Calculated properties

When the point defect As_Si in MgSi2B12 [Pnma] (Wyck. 4c, x/a = 0.42, y/b = 0.25, z/c = 0.1) is calculated with DD-RSH-CAM, the ε(0/+1) − E_v is 2.65 eV and the E_c − ε(0/+1) is 0.09 eV.